Calculated properties

1. Ti2Rh3Ga in P-3m1: DFT (r2SCAN) plasma frequency 2.39 eV, rms Fermi velocity 1.92 ×10⁵ m/s, resistivity times mean free path 18.2 ×10⁻¹⁶ Ω m², lowest plasma frequency 2.25 eV, highest plasma frequency 2.46 eV, resistivity times mean free path along best axis 17.2 ×10⁻¹⁶ Ω m²
2. SrW3 in P4/nmm: DFT (r2SCAN) formation energy 0.1 eV/atom
3. C₂₀H₁₆Br₄FeS₈Se₈ in P-1, #2, -0.5% uniaxial strain along [010]: HSE06+D3(BJ) calculated band gap 0.0 eV
4. C₁₄H₁₃BClF₂N₃O in P-1, #2: r²SCAN+rVV10 electrons per atom (filled shells, C 2p) 2.6, band centre from the valence band top (filled shells, C 2p) -5.87 eV, electrons per atom (filled shells, H 1s) 0.7, band centre from the valence band top (filled shells, H 1s) -6.38 eV, electrons per atom (filled shells, B 2p) 0.9, band centre from the valence band top (filled shells, B 2p) -8.15 eV
5. Tm3Mn3Ga2Si in P-62m: DFT (r2SCAN) plasma frequency 1.80 eV, rms Fermi velocity 2.30 ×10⁵ m/s, resistivity times mean free path 39.1 ×10⁻¹⁶ Ω m², lowest plasma frequency 0.85 eV, highest plasma frequency 2.88 eV, resistivity times mean free path along best axis 15.9 ×10⁻¹⁶ Ω m²
6. Ta₂W₃Zr in P4/mmm, #123: DFT (PBEsol) resistivity at 300 K 13 μΩ cm
7. Ba₂FeO₅Sc in P2₁/m, #11: r²SCAN+U nearest neighbours (Fe–O) 1.86 Å, nearest neighbours (Sc–O) 2.04 Å, nearest neighbours (Ba–O) 2.64 Å
8. CaAg2Zn9 in R-3m: DFT (r2SCAN) electrons per atom (filled shells, Ag 4d) 9.9, band centre from the Fermi level (filled shells, Ag 4d) -4.96 eV, electrons per atom (filled shells, Zn 3d) 10, band centre from the Fermi level (filled shells, Zn 3d) -7.90 eV
9. CdHgTe₂ in Pbam, #55: HSE06+D3 formation energy -0.3 eV/atom
10. P63/mmc ZrNi3(10-11) on Pmc21 ScAlN2(010) [wurtzite (10-10)]: r²SCAN+rVV10 shortest distance across 1.87 Å, interface dipole 2.02 eV
11. Al₅Hf₂Pd₂Ti in P4/mbm, #127: DFT (r2SCAN) electrons per atom (filled shells, Hf 5d) 3.0, band centre from the Fermi level (filled shells, Hf 5d) -2.62 eV, electrons per atom (filled shells, Ti 3d) 3.0, band centre from the Fermi level (filled shells, Ti 3d) -1.46 eV, electrons per atom (filled shells, Pd 4d) 9.2, band centre from the Fermi level (filled shells, Pd 4d) -4.87 eV
12. Y2PtSe5 in P-1: r²SCAN+rVV10 volume 23 Å³/atom
13. Cl₆Cs₂RhTl in Fm-3m, #225: hybrid DFT (HSE06) Poisson's ratio (Hill average) 0.300, longitudinal speed of sound in a polycrystal 2.787 km/s, transverse speed of sound in a polycrystal 1.489 km/s, elastic Debye temperature 157.4 K
14. CrFe₂Ir in I4/mmm, #139: DFT (r2SCAN) electrons per atom (filled shells, Cr 3d) 5.0, band centre from the Fermi level (filled shells, Cr 3d) -2.41 eV, electrons per atom (filled shells, Fe 3d) 6.6, band centre from the Fermi level (filled shells, Fe 3d) -3.06 eV, electrons per atom (filled shells, Ir 5d) 8.1, band centre from the Fermi level (filled shells, Ir 5d) -3.20 eV
15. cubic perovskite BaGeO₃: hybrid DFT (HSE06) calculated band gap 0.9 eV
16. In2Al3As3P2 in R3m: DFT (PBEsol) volume 24 Å³/atom